DFT results

GGA-PBEsol predicts that AgAlTe2 in I-42d has a unit cell volume of 478.5 Å³ and a number of atoms in the cell of 16. r2SCAN meta-GGA predicts that Ga4N5Sc in No. 31 has a unit cell volume of 461.6 Å³, a number of formula units Z of 4 and a volume per atom of 11.54 Å³. r2SCAN meta-GGA predicts that CoO2Pt in No. 166 has a unit cell volume (hexagonal axes) of 123.3 Å³ and a number of atoms in the cell of 12. vdW-DF-cx predicts that orthorhombic PdSe2 in Pbca has a unit cell volume of 236.2 Å³ and a number of formula units Z of 4. r2SCAN meta-GGA gives AuHfNZr2 in No. 123 a unit cell volume (Z = 1) of 86.70 Å³. PET-MAD-S 1.6 (machine-learned potential) gives AuLa in No. 62 a unit cell volume (Z = 4) of 220.0 Å³. vdW-DF-C09 gives AuLuO2 in No. 166 a unit cell volume (hexagonal axes) of 186.2 Å³ and a number of formula units Z of 3. r2SCAN+rVV10 predicts that AlKPo2 in No. 140 has a unit cell volume of 545.3 Å³ and a number of formula units Z of 4. r2SCAN meta-GGA gives HfPt9Y2 in No. 123 a unit cell volume of 201.7 Å³, a number of atoms in the cell of 12 and a volume per atom of 16.81 Å³. PBE+D3(BJ) gives MoNbSe3Te in No. 156 a unit cell volume of 129.0 Å³ and a number of formula units Z of 1. r2SCAN meta-GGA gives Pr2VSbO8 in I-4m2 a unit cell volume of 373.9 Å³ and a number of atoms in the cell of 24. GGA-PBEsol predicts that Mo2Zr3 in No. 139 (remark: doubtful: it relaxed to a cell whose proportions differ from the given one's by over 8%) has a unit cell volume of 188.8 Å³ and a number of atoms in the cell of 10. DFT-LDA predicts that Al2As5Ga2In3P2 in No. 8 has a unit cell volume (Z = 2) of 663.2 Å³. r2SCAN meta-GGA predicts that F5KTi in No. 15 has a unit cell volume (Z = 4) of 496.7 Å³. r2SCAN meta-GGA gives GeRu2Ta in No. 123 (remark: doubtful) a unit cell volume (4 atoms) of 59.39 Å³. r2SCAN meta-GGA gives Nb10Pd2TaTi3 in No. 47 a unit cell volume of 275.8 Å³ and a number of atoms in the cell of 16. SG4 gives strontium hexafluorozirconate (SrZrF6) in No. 225 a unit cell volume (Z = 4) of 696.4 Å³. HSE06+D3 gives Se6TiZr in No. 2 a unit cell volume of 367.1 Å³ and a number of formula units Z of 2. HSE06+D3 gives LuAlTeS2 in R-3m a unit cell volume (hexagonal axes, Z = 6) of 765.0 Å³. PET-OMat-S (machine-learned potential) gives Co3Ni2Pt in No. 12 a unit cell volume of 141.2 Å³, a number of atoms in the cell of 12 and a volume per atom of 11.77 Å³. GGA-PBEsol predicts that Y2AlAs3 in P-6m2 has a unit cell volume of 134.7 Å³, a number of formula units Z of 1 and a volume per atom of 22.46 Å³. r2SCAN meta-GGA predicts that KNa2MnGa2O6(OH)4 in P1 has a unit cell volume of 248.2 Å³ and a number of formula units Z of 1. AM05 predicts that Cu6PtRh in No. 123 has a unit cell volume (Z = 1) of 97.09 Å³. MACE-MPA-0 (machine-learned potential) gives CoRh in No. 129 a unit cell volume of 51.19 Å³ and a number of formula units Z of 2. Stillinger-Weber (force field) gives ordered Cd0.5Hg0.5S0.5Se0.25Te0.25 in No. 38 a unit cell volume of 443.4 Å³ and a number of atoms in the cell of 16. r2SCANh gives Ag4Ga3O32S8Sb in No. 12 a unit cell volume of 1237 Å³, a number of formula units Z of 2 and a volume per atom of 12.89 Å³. r2SCAN meta-GGA gives O4Pb2Zr in No. 139 a unit cell volume (14 atoms) of 220.5 Å³ and a volume per atom of 15.75 Å³. r2SCAN meta-GGA predicts that Cu2LiRbS3 in No. 131 has a unit cell volume of 278.7 Å³, a number of formula units Z of 2 and a volume per atom of 19.91 Å³. r2SCAN+U+rVV10 predicts that BiCoGeO5 in No. 2 has a unit cell volume of 211.8 Å³ and a number of atoms in the cell of 16. GGA-PBEsol predicts that ordered Mg0.25Cd0.25Zn0.5S in No. 6 has a unit cell volume of 170.7 Å³ and a number of atoms in the cell of 8. PET-OMat-S (machine-learned potential) gives ordered Ta0.6Nb0.4C in No. 71 a unit cell volume (20 atoms) of 226.2 Å³. r2SCAN meta-GGA gives Pt2NiAl in Fm-3m a unit cell volume (Z = 4) of 217.3 Å³.